First-principles data

CuBGeS4 in I-4 by GGA-PBEsol (remark: doubtful) → conduction-band effective mass 0.33 m_0
double perovskite neodymium magnesium titanate by HSE06 with spin-orbit coupling where it matters, over all directions (remark: without spin-orbit coupling) → conduction-band effective mass 2.05 m_0
CsRb2LaF6 in C2/m by r2SCAN meta-GGA → conduction-band effective mass 0.57 m_0
Sr2NbMoO6 in Fm-3m by r2SCAN+U → conduction-band effective mass 0.67 m_0
2H-silicon by r2SCAN meta-GGA → conduction-band effective mass 0.27 m_0; vs measured: Si (phase not stated): electron mass 0.19 m_e (light electrons (smaller of two masses))
PbHfF6 in Cmme by r2SCAN meta-GGA → conduction-band effective mass 1.90 m_0
HgZnNi2F8 in Cmmm by r2SCAN+U → conduction-band effective mass 0.55 m_0
BaAs2Bi in C2/m by HLE17 → conduction-band effective mass 0.35 m_0